Experiment gives GeS2 (Fdd2) a standard entropy of 87.4 J/(mol K) (orthorhombic, 298 K). orthorhombic GeS2 (space group Fdd2) was studied in r²SCAN+rVV10, harmonic, where its band-edge frequency ratio f_upper/f_lower of the first phononic bandgap calculated with r2SCAN (1 if no gap exists) equals 1.46, its zero-point energy (ZPE) calculated with r2SCAN equals 44.0 meV/atom and its vibrational contribution to the entropy at 298 K using the r²SCAN functional equals 88.2 J/(mol K).
tetragonal Ca3Ga2N4 (space group I4_1/acd, #142) was studied in r²SCAN, harmonic, where its band-edge frequency ratio f_upper/f_lower of the first phononic bandgap calculated with r2SCAN (1 if no gap exists) equals 1, its zero-point energy (ZPE) calculated with r2SCAN equals 59.9 meV/atom and its vibrational contribution to the entropy at 298 K using the r²SCAN functional equals 192.6 J/(mol K).
Within harmonic phonons (r²SCAN, with PBEsol+U's Born charges), cubic CrScSnV (space group F-43m, #216) is found to have a band-edge frequency ratio f_upper/f_lower of the first phononic bandgap calculated with r2SCAN (1 if no gap exists) of 1, a zero-point energy (ZPE) calculated with r2SCAN of 33.0 meV/atom, a vibrational contribution to the entropy at 298 K using the r²SCAN functional of 124.8 J/(mol K) and a r²SCAN-calculated harmonic lattice heat capacity C_v at 298 K of 93.6 J/(mol K).
Within r²SCAN, harmonic, cubic Be2Fe (space group Fd-3m, #227) is found to have a band-edge frequency ratio f_upper/f_lower of the first phononic bandgap calculated with r2SCAN (1 if no gap exists) of 1.31, a zero-point energy (ZPE) calculated with r2SCAN of 82.4 meV/atom and a vibrational contribution to the entropy at 298 K using the r²SCAN functional of 40.2 J/(mol K).
rhombohedral GaO6Sc3 (space group R-3, #148) was studied in r²SCAN, harmonic, where its band-edge frequency ratio f_upper/f_lower of the first phononic bandgap calculated with r2SCAN (1 if no gap exists) equals 1.02, its zero-point energy (ZPE) calculated with r2SCAN equals 70.3 meV/atom and its vibrational contribution to the entropy at 298 K using the r²SCAN functional equals 159 J/(mol K).
Within r²SCAN, harmonic, tetragonal Ba5O2Sb2 (space group P4/mmm, #123) is found to have a band-edge frequency ratio f_upper/f_lower of the first phononic bandgap calculated with r2SCAN (1 if no gap exists) of 1.06, a zero-point energy (ZPE) calculated with r2SCAN of 21.4 meV/atom and a vibrational contribution to the entropy at 298 K using the r²SCAN functional of 409.5 J/(mol K).
Within r²SCAN, harmonic, tetragonal Si4W3 (space group I4/mmm, #139) is found to have a band-edge frequency ratio f_upper/f_lower of the first phononic bandgap calculated with r2SCAN (1 if no gap exists) of 1.23, a zero-point energy (ZPE) calculated with r2SCAN of 49.0 meV/atom and a vibrational contribution to the entropy at 298 K using the r²SCAN functional of 160.3 J/(mol K).
orthorhombic Er4GaS2 (space group Cmcm, #63) was studied in r²SCAN, harmonic, where its band-edge frequency ratio f_upper/f_lower of the first phononic bandgap calculated with r2SCAN (1 if no gap exists) equals 1.05, its zero-point energy (ZPE) calculated with r2SCAN equals 29.1 meV/atom and its vibrational contribution to the entropy at 298 K using the r²SCAN functional equals 263.2 J/(mol K).